DFT results

Formula  Space group  Functional  Remark  Result
Sc3GaC  Pm-3m  DFT-r2SCAN  -  unit cell volume 89.10 Å³; number of atoms in the cell 5; volume per atom 17.82 Å³
trigonal Nb2WS2Se4  P3m1  rev-vdW-DF2  -  unit cell volume (Z = 1) 190.3 Å³; volume per atom 21.15 Å³
NaNbO2  R-3m  MACE-MPA-0 (machine-learned potential)  -  unit cell volume (hexagonal axes, Z = 3) 135.6 Å³; volume per atom 11.30 Å³
K2IrInH6  Fm-3m  r2SCANh  -  unit cell volume (Z = 4) 546.4 Å³
monoclinic Hg8Cd3WTe8S4  Cm  r2SCAN+rVV10  -  unit cell volume (48 atoms) 1497 Å³
β′-MoO3  -  DFT-PBEsol  -  unit cell volume 436.3 Å³; number of atoms in the cell 32; volume per atom 13.63 Å³
tetragonal PtCu3  P4/nmm  DFT-r2SCAN  -  unit cell volume (Z = 2) 100.1 Å³
Yb2CdS4 thiospinel  -  AM05  -  unit cell volume 1347 Å³; number of formula units Z 8
orthorhombic Ag5Cl3Br2  Immm  PET-OMat-S (machine-learned potential)  -  unit cell volume 463.1 Å³; number of formula units Z 2
tetragonal BeOsSi  I4mm  DFT-r2SCAN  -  unit cell volume 67.93 Å³; number of formula units Z 2
rhombohedral CuBiCl4  R-3m  PET-MAD-S 1.6 (machine-learned potential)  -  unit cell volume (hexagonal axes) 431.9 Å³; number of atoms in the cell 18
rhombohedral ZnGeO3  R32  rigid-ion Morse (force field)  -  unit cell volume (hexagonal axes) 288.7 Å³; number of formula units Z 6; volume per atom 9.623 Å³
pyrite-type ZnSe2  -  r2SCAN+rVV10  -  unit cell volume (12 atoms) 246.8 Å³; volume per atom 20.57 Å³
GaCrO3  R-3  r2SCAN+U  -  unit cell volume (hexagonal axes) 291.3 Å³; number of atoms in the cell 30
monoclinic ScBiO3  Cm  DFT-PBE  -  unit cell volume (Z = 4) 289.3 Å³
cinnabar (HgS)  P3221  PET-OMAD-S+D3(BJ) (machine-learned potential)  -  unit cell volume (Z = 3) 129.1 Å³
Ca2CuS3  P-6  DFT-PBE  -  unit cell volume 165.9 Å³; number of atoms in the cell 6
trigonal TaNbC  P3m1  RPBE  -  unit cell volume (3 atoms) 43.01 Å³
monoclinic KSi2N3  C2/c  r2SCAN+rVV10  -  unit cell volume 290.4 Å³; number of formula units Z 4; volume per atom 12.10 Å³
Tb2O2Te  I4/mmm  DFT-r2SCAN  -  unit cell volume (Z = 2) 193.8 Å³
rhombohedral Li2SbNbO6  R-3  DFT (LDA)  -  unit cell volume (hexagonal axes) 306.9 Å³; number of formula units Z 3
orthorhombic Au2SnS2Se  Cmc21  DFT-r2SCAN  -  unit cell volume 657.0 Å³; number of formula units Z 4
Lu3Ni2PdPb3  P-62m  SevenNet-l3i5 (machine-learned potential)  -  unit cell volume 189.8 Å³; number of formula units Z 1
orthorhombic MnCu2Al3  Cmmm  DFT-HSE06  doubtful: it relaxed to a cell whose proportions differ from the given one's by over 8%  unit cell volume 167.8 Å³; number of formula units Z 2